Simulation summary

With GFN1-xTB (tight binding), we obtain for CuAu-I GaAlAs2 a unit cell volume of 91.21 Å³, a number of formula units Z of 1 and a volume per atom of 22.80 Å³.
Calculations on Cs2Y2W3O13 [C2/c] with DFT-r2SCAN yield a cell volume (80 atoms) of 1563 Å³.
With DFT-r2SCAN, we obtain for Li2BaCaN2 [P-4m2] a volume of the conventional unit cell of 106.4 Å³ and a number of atoms in the cell of 6.
With DFT-r2SCAN, we obtain for Ge1 Si1 Ta2 Ti2 [P4mm, #99] a unit cell volume of 95.14 Å³ and a number of atoms in the cell of 6.